First-principles data

compound & symmetry & theory & result \\
\hline
RbSiF5 & I-4 & HSE & calculated E_gap 8.7 eV \\
AuCdCsSe2 & Cmme & r2SCAN+rVV10 & D_calc 6.62 g/cm^3; energy above the convex hull of competing phases -20 meV/atom; cohesive energy 3.11 eV/atom \\